Simulation summary

KMgCl2F (space group #123) by r2SCAN → in-plane (ab) hole effective mass 1.3 m₀, hole mass parallel to the c-axis 3.0 m₀
Cs2SiAs2 (space group Ibam) by r2SCAN+rVV10 → hole mass parallel to the c-axis 0.43 m₀, b-axis hole mass m_h,b 1.3 m₀, effective mass of holes in the a direction 1.6 m₀
LaO(O2) (space group Cmcm) by r2SCAN → hole mass parallel to the c-axis 2.9 m₀, effective mass of holes in the a direction 3.3 m₀
Tl2HfI4Br2 (space group #12) by r2SCAN+rVV10 → b-axis hole mass m_h,b 0.52 m₀, hole mass parallel to the c-axis 0.96 m₀, effective mass of holes normal to the (100) plane 9.4 m₀
YSbSe3 (space group #11) by r2SCAN+rVV10 → effective mass of holes in the a direction 0.46 m₀, hole mass parallel to the c-axis 0.75 m₀, b-axis hole mass m_h,b 1.2 m₀
Rb6GeBr8 (space group R-3) by r2SCAN+rVV10 → in-plane (ab) hole effective mass 11 m₀, hole mass parallel to the c-axis 22 m₀
K2ScUTe4 (space group #10) by r2SCAN+rVV10 → b-axis hole mass m_h,b 0.51 m₀
CsK3Bi2O5 (space group #8) by r2SCAN → hole effective mass at 5° from the a axis 1.7 m₀, b-axis hole mass m_h,b 5.8 m₀, hole eff. mass (5° from ab-plane normal) 14 m₀